DFT results

ordered BaSe0.2S0.8 (space group Immm) / r²SCAN+rVV10 / √⟨u_a²⟩ of S at 298 K: 0.103 Å / root-mean-square displacement of sulfur atoms along b at 298 K: 0.107 Å / root-mean-square displacement of sulfur along the c axis at 298 K: 0.105 Å
GaTiSe3 (space group P21/m) / r²SCAN+rVV10 / mean atoms-in-molecules (AIM) charge on Ga: 1.07 e / mean atoms-in-molecules (AIM) charge on Ti: 1.59 e / mean atoms-in-molecules (AIM) charge on Se: -0.89 e
RbLaO2(0001) deposited on CaO2(001) / r²SCAN+rVV10 / separation work: 0.21 J m-2 / shortest distance across the interface: 3.04 Å / interface dipole barrier: -0.34 eV
CaNiGa6 (space group P4/mmm) / MACE-MPA-0 (machine-learned potential) / elastic tensor component C44: 29.39 GPa / ν_VRH: 0.283 / isotropic aggregate VP: 4.144 km/s / vt (polycrystal): 2.281 km/s / elastic Debye temperature θD: 286.3 K